Calculated properties

K3AuSe13 [P2/c]
functional: r2SCAN+rVV10
hole mass (at 7° from c): 1.3 m_e
hole mass (along b): 3.0 m_e
hole mass (at 7° from the normal to the bc plane): 3.9 m_e